* BeZnSi2As4 (space group I-4), temperature: 600, bands: hse06, doping: 19: Boltzmann transport at a constant relaxation time (r2SCAN's bands fitted to HSE06's, with spin-orbit coupling) thermopower at n = 10¹⁹ cm⁻³ and T = 600 K within the constant scattering time approximation -396 uV/K, electron conductivity effective mass at 600 K and a carrier concentration of 10¹⁹ cm⁻³ 0.39 mₑ, complexity factor at 600 K under 10¹⁹ cm⁻³ electron doping 4.7, n-type PF_max (600 K, τ = 10 fs) 34.9 μW/(cm K²), best-axis power factor S²σ at optimal electron doping at 600 K for a relaxation time of 10 fs 37.7 μW/(cm K²), n-type power factor anisotropy at 600 K (best-axis peak over worst-axis value at the same doping) 1.3
* K2Ni3Se4 (space group Fddd), temperature: 600, bands: hse06, doping: 19: Boltzmann transport at a constant relaxation time (r2SCAN's bands fitted to HSE06's, with spin-orbit coupling) thermopower at n = 10¹⁹ cm⁻³ and T = 600 K within the constant scattering time approximation -511 uV/K, electron conductivity effective mass at 600 K and a carrier concentration of 10¹⁹ cm⁻³ 1.15 mₑ, complexity factor at 600 K under 10¹⁹ cm⁻³ electron doping 3.5, n-type PF_max (600 K, τ = 10 fs) 37.0 μW/(cm K²), best-axis power factor S²σ at optimal electron doping at 600 K for a relaxation time of 10 fs 40.2 μW/(cm K²), n-type power factor anisotropy at 600 K (best-axis peak over worst-axis value at the same doping) 1.2
* Pb3CdSe4 (space group R-3m), temperature: 600, bands: hse06, doping: 19: Boltzmann transport at a constant relaxation time (r2SCAN's bands fitted to HSE06's, with spin-orbit coupling) thermopower at n = 10¹⁹ cm⁻³ and T = 600 K within the constant scattering time approximation -346 uV/K, electron conductivity effective mass at 600 K and a carrier concentration of 10¹⁹ cm⁻³ 0.26 mₑ, complexity factor at 600 K under 10¹⁹ cm⁻³ electron doping 4.7, n-type PF_max (600 K, τ = 10 fs) 32.0 μW/(cm K²), best-axis power factor S²σ at optimal electron doping at 600 K for a relaxation time of 10 fs 35.8 μW/(cm K²), n-type power factor anisotropy at 600 K (best-axis peak over worst-axis value at the same doping) 1.7